First-principles data

We ran DFT (PBEsol) on cuprous tetrachloroaluminate (P$\bar{4}$2c, no. 112) and found that its volume of the conventional unit cell is 288.0 Å³ and its number of formula units Z is 2.

When Zr$_3$N$_2$F$_6$ (P$\bar{6}$2m, no. 189) is calculated with HSE06 hybrid DFT, the volume of the unit cell is 156.4 Å³ and the number of formula units Z is 1.

We ran DFT (PBE) on Mn$_4$Pt$_3$Si (manganese platinum silicide) (C2, no. 5) and found that its cell volume (32 atoms) is 473.0 Å³.

We ran r²SCAN+rVV10 on CeCuBr6 (C2/m) and found that its cell volume (16 atoms) is 503.4 Å³.

We ran PET-OMat-S (machine-learned potential) on CrWN$_2$ (chromium tungsten nitride) (Pmm2, no. 25) and found that its conventional cell volume is 37.29 Å³ and its number of atoms in the cell is 4.

When BaMgTaN$_3$ (barium magnesium tantalum nitride) (Cmcm, no. 63) is calculated with r2SCAN meta-GGA, the unit cell volume is 352.1 Å³ and the number of atoms in the cell is 24.

We ran PET-OMat-S (machine-learned potential) on ScZrRu2 (I4/mmm) and found that its unit-cell volume is 135.8 Å³ and its number of atoms in the cell is 8.

We ran PET-OMat-S (machine-learned potential) on CoPt$_2$O$_6$ (cobalt platinum oxide) (P$\bar{3}$1m, no. 162) and found that its unit cell volume (Z = 1) is 100.3 Å³.

We ran r2SCAN meta-GGA on Y$_2$Nb$_3$N (yttrium niobium nitride) (P4/nmm, no. 129) and found that its volume of the unit cell (Z = 4) is 458.4 Å³.

When HfCu$_4$Si$_2$ (hafnium copper silicide) (P4$_2$/mnm, no. 136) is calculated with r2SCAN meta-GGA, the volume of the unit cell is 185.6 Å³ and the number of formula units Z is 2.

When hcp scandium is calculated with MS2, the volume of the unit cell is 49.62 Å³, the number of atoms in the cell is 2 and the volume per atom is 24.81 Å³.

When 1T-tantalum(IV) telluride (P$\bar{3}$m1, no. 164) is calculated with PBE+D3(BJ), the cell volume is 76.71 Å³ and the number of atoms in the cell is 3.

When Cs$_2$Cu$_3$MnF$_{12}$ (cesium copper manganese fluoride) (R$\bar{3}$m, no. 166) is calculated with r²SCAN+U, the cell volume V (hexagonal axes) is 838.1 Å³ and the number of atoms in the cell is 54.

When KOsBeH$_7$ (potassium osmium beryllium hydride) (C2, no. 5) is calculated with r2SCAN meta-GGA, the volume of the unit cell is 193.8 Å³ and the number of formula units Z is 2.

When LiBaB$_9$O$_{15}$ (R$\bar{3}$c, no. 167) is calculated with vdW-DF2, the unit cell volume (hexagonal axes) is 1869 Å³, the number of atoms in the cell is 156 and the volume per atom is 11.98 Å³.

When TiCoGe (titanium cobalt germanide) (Pnma, no. 62) is calculated with PET-OMat-S (machine-learned potential), the volume of the conventional unit cell (12 atoms) is 166.6 Å³.